Computed values

## amorphous Si68B32 oxynitride with 50% N
r2SCAN with HSE06's shift results
remark: a learned potential made the glass
calculated Eg (Tauc): 4.841 eV
real part of the refractive index at 633 nm: 1.717

## amorphous La–Zr–O (23.5 at.% La, 13.8 at.% Zr and 62.8 at.% O)
r2SCAN with HSE06's shift results
remark: a learned potential made the glass
calculated Eg (Tauc): 5.18 eV
real part of the refractive index at 633 nm: 2.099

## amorphous Ge26Sb6Te56Se12
r2SCAN with HSE06's shift results
remark: a learned potential made the glass; this method failed a lab check: Tauc gap, between like materials
calculated Eg (Tauc): 0.632 eV

## amorphous Si52Al25B23 oxide
r2SCAN with HSE06's shift results
remark: a learned potential made the glass
calculated Eg (Tauc): 6.927 eV
real part of the refractive index at 633 nm: 1.500

## amorphous Al–Si–Hf–O–N (29.9 at.% Al, 9.3 at.% Si, 2.9 at.% Hf, 35.3 at.% O and 22.6 at.% N)
r2SCAN with HSE06's shift results
remark: a learned potential made the glass
calculated Eg (Tauc): 4.548 eV
real part of the refractive index at 633 nm: 1.875

## amorphous Ti–La–Nb–O (16.5 at.% Ti, 12 at.% La, 5.8 at.% Nb and 65.6 at.% O)
r2SCAN with HSE06's shift results
remark: a learned potential made the glass
calculated Eg (Tauc): 4.306 eV
real part of the refractive index at 633 nm: 2.209

## amorphous GeSbSe (atomic ratio Ge:Sb:Se = 28:10:62)
r2SCAN with HSE06's shift results
remark: a learned potential made the glass; this method failed a lab check: Tauc gap, between like materials
calculated Eg (Tauc): 1.459 eV

## amorphous GeSbTeS (atomic ratio Ge:Sb:Te:S = 35:24:29:12)
r2SCAN with HSE06's shift results
remark: a learned potential made the glass; this method failed a lab check: Tauc gap, between like materials
calculated Eg (Tauc): 0.586 eV

## amorphous Hf61Zr21La18 oxide
r2SCAN with HSE06's shift results
remark: a learned potential made the glass
calculated Eg (Tauc): 5.360 eV
real part of the refractive index at 633 nm: 2.101

## amorphous Si50Ge33Mg17 oxide
r2SCAN with HSE06's shift results
remark: a learned potential made the glass
calculated Eg (Tauc): 5.135 eV
real part of the refractive index at 633 nm: 1.569

## amorphous As37Sb22Te41
r2SCAN with HSE06's shift results
remark: a learned potential made the glass; this method failed a lab check: Tauc gap, between like materials
calculated Eg (Tauc): 0.645 eV

## amorphous Si51B42Li7 oxide
r2SCAN with HSE06's shift results
remark: a learned potential made the glass
calculated Eg (Tauc): 7.88 eV
real part of the refractive index at 633 nm: 1.468

## amorphous Ge44Te29Se27
r2SCAN with HSE06's shift results
remark: a learned potential made the glass; this method failed a lab check: Tauc gap, between like materials
calculated Eg (Tauc): 0.554 eV

## amorphous Si60Ca40 oxynitride with 41% N
r2SCAN with HSE06's shift results
remark: a learned potential made the glass
calculated Eg (Tauc): 5.166 eV
real part of the refractive index at 633 nm: 1.801

## amorphous Ta–Zr–Bi–Ga–O (14 at.% Ta, 8.8 at.% Zr, 7.8 at.% Bi, 2 at.% Ga and 67.4 at.% O)
r2SCAN with HSE06's shift results
remark: a learned potential made the glass
calculated Eg (Tauc): 4.273 eV
real part of the refractive index at 633 nm: 2.202

## amorphous Al69Si31 oxide
r2SCAN with HSE06's shift results
remark: a learned potential made the glass
calculated Eg (Tauc): 5.999 eV
real part of the refractive index at 633 nm: 1.622

## amorphous Ge28Sb13Te53Se6
r2SCAN with HSE06's shift results
remark: a learned potential made the glass; this method failed a lab check: Tauc gap, between like materials
calculated Eg (Tauc): 0.512 eV

## amorphous Si–B–O–N (23.7 at.% Si, 12.2 at.% B, 60.9 at.% O and 3.2 at.% N)
r2SCAN with HSE06's shift results
remark: a learned potential made the glass
calculated Eg (Tauc): 6.875 eV
real part of the refractive index at 633 nm: 1.485

## amorphous Al–Y–Si–O (21.4 at.% Al, 12.1 at.% Y, 5.4 at.% Si and 61.1 at.% O)
r2SCAN with HSE06's shift results
remark: a learned potential made the glass
calculated Eg (Tauc): 5.994 eV
real part of the refractive index at 633 nm: 1.751

## amorphous Ge22Te58Se20
r2SCAN with HSE06's shift results
remark: a learned potential made the glass; this method failed a lab check: Tauc gap, between like materials
calculated Eg (Tauc): 0.838 eV

## amorphous GeAsSe (atomic ratio Ge:As:Se = 24:39:37)
r2SCAN with HSE06's shift results
remark: a learned potential made the glass; this method failed a lab check: Tauc gap, between like materials
calculated Eg (Tauc): 1.006 eV

## amorphous Hf–Zr–Ti–O (19.3 at.% Hf, 11.3 at.% Zr, 2.7 at.% Ti and 66.7 at.% O)
r2SCAN with HSE06's shift results
remark: a learned potential made the glass
calculated Eg (Tauc): 4.519 eV
real part of the refractive index at 633 nm: 2.133

## amorphous Sb32Ge19Se49
r2SCAN with HSE06's shift results
remark: a learned potential made the glass; this method failed a lab check: Tauc gap, between like materials
calculated Eg (Tauc): 0.783 eV

## amorphous Hf–Al–Zr–O (20.4 at.% Hf, 10.5 at.% Al, 4.2 at.% Zr and 64.9 at.% O)
r2SCAN with HSE06's shift results
remark: a learned potential made the glass
calculated Eg (Tauc): 5.410 eV
real part of the refractive index at 633 nm: 2.007